Formula; Symmetry; System; Theory; Remark; Interaction energy of the pair (negative for attraction) [eV]
monoclinic Cd3Zn13Au2Se12Te6; No. 8; middle pair; PBEsol; doubtful: the reference from which the result counts may be unsound; -0.176